First-principles data

Q: What does r²SCAN give for the Hf-Ti-Mo-Rh compound HfTiMoRh [P4mm]?
A: The average net Bader charge per Hf atom is 1.31 e, the average net Bader charge per Ti atom is 1.26 e, the average net Bader charge per Mo atom is -1.08 e and the average net Bader charge per Rh atom is -1.49 e.

Q: What does SCAN+rVV10 give for Ba3SeO6 [R-3]?
A: The enthalpy of formation is -2.38 eV/atom.